Calculated properties

With r2SCAN+rVV10, we obtain for Cs2Bi2US6 in C2/m a main component V_zz of the EFG tensor at Cs of -12.3 ×10²¹ V/m², a cesium electric field gradient (EFG) asymmetry parameter of 0.15, an absolute value of eQV_zz/h at the cesium nucleus of 1.02 MHz, a highest nuclear quadrupole resonance frequency of cesium of 0.217 MHz, a main component V_zz of the EFG tensor at Bi of -4.13 ×10²¹ V/m² and a bismuth electric field gradient (EFG) asymmetry parameter of 0.72.
Calculations on MoTe2 on SnSe2 with r2SCAN+rVV10 (remark: unreliable, as it has next to no gap) yield a binding energy E_b of 15.03 meV Å⁻², an interlayer distance of 3.676 Å and an interface dipole of -0.204 eV.
Calculations on Ti₆FeRh in I4/mmm, No. 139 with r²SCAN yield a calculated band gap of 0.0 eV.
With r2SCAN with the gap of HSE06, with independent particles, we obtain for CaGa₂N₂ in R3̄m, No. 166 an extinction coefficient κ of the film at a wavelength of 193 nm of 1.68 and a film n at 193 nm of 2.66.
Calculations on Ba₂MnS₃F₂ in Pnma, No. 62 with r²SCAN yield a N_V (300 K) of 3.6e+20 cm⁻³, a VB1–VB2 splitting in the spin channel of the VBM of 0.00 eV and an energy separation between the spin-up and spin-down valence-band maxima of 0.94 eV.
Calculations on crednerite (CuMnO₂) with r2SCANh yield a calculated minimum vertical gap between the valence and conduction bands of 2.10 eV.
With PET-OMat-S (machine-learned potential), we obtain for MgAgAlTe₃ in Cm, No. 8 a lowest zone-centre optic mode frequency (negative when imaginary) of 34.30 1/cm.
With HSE06, we obtain for wulfenite (lead molybdate) a calculated band gap of 3.6 eV.
Calculations on Pnma GeS(001) on I-42d SiO2(001), fit 2 with r2SCAN+rVV10 with HSE06 band edges yield a valence band step from SiO₂ to GeS of 4.77 eV and a conduction band step from SiO₂ to GeS of -1.37 eV.
Calculations on Nb12PdAl3 in Pmmm with r²SCAN yield a reflectivity at 450 nm of 58 %, a reflectivity at 550 nm of 62 %, a reflectivity at 633 nm of 65 % and a reflectivity at 650 nm of 65 %.
With r2SCAN shifted to the HSE06 gap, we obtain for TmCuW₂O₈ in P2/c, No. 13 (remark: 4f levels left out) a calculated optical absorption onset relative to E_g of 0.23 eV, a photon energy at which the direct absorption coefficient reaches 10 μm⁻¹ of 2.45 eV, an α at 589 nm (direct transitions only) of 0.00 per μm and a maximum theoretical PV efficiency for a 0.5-micrometer-thick absorber (direct absorption only) of 15.0 %.
With r²SCAN, we obtain for In₅Sn in Cmmm, No. 65 a formation enthalpy of 0.0 eV per atom.